First-principles data

Within r2SCAN, AlCu3 in Immm is found to have a principal component of the electric field gradient at the aluminum site of -0.07 ×10²¹ V/m², an EFG asymmetry (Al) of 0.16, an absolute value of eQV_zz/h at the aluminum nucleus of 0.237 MHz and a highest nuclear quadrupole resonance frequency of aluminum of 0.071 MHz.
Bi2Sr3O in Pbam was studied in r²SCAN+rVV10, where its principal component of the electric field gradient at the oxygen site equals 0.72 ×10²¹ V/m², its EFG asymmetry (O) equals 0.22, its absolute value of eQV_zz/h at the oxygen nucleus equals 0.445 MHz and its highest nuclear quadrupole resonance frequency of oxygen equals 0.132 MHz.
Within r2SCAN, SrZnF5 in C2/c is found to have a principal component of the electric field gradient at the strontium site of 3.08 ×10²¹ V/m², an EFG asymmetry (Sr) of 0.57, an absolute value of eQV_zz/h at the strontium nucleus of 22.7 MHz, a highest nuclear quadrupole resonance frequency of strontium of 3.68 MHz, a principal component of the electric field gradient at the zinc site of 7.85 ×10²¹ V/m² and an EFG asymmetry (Zn) of 0.54.
Within r2SCAN, KTlB2H8 in R-3m is found to have a principal component of the electric field gradient at the potassium site of -0.134 ×10²¹ V/m², an EFG asymmetry (K) of 0.00, an absolute value of eQV_zz/h at the potassium nucleus of 0.195 MHz, a highest nuclear quadrupole resonance frequency of potassium of 0.098 MHz, a principal component of the electric field gradient at the thallium site of 2.03 ×10²¹ V/m² and an EFG asymmetry (Tl) of 0.00.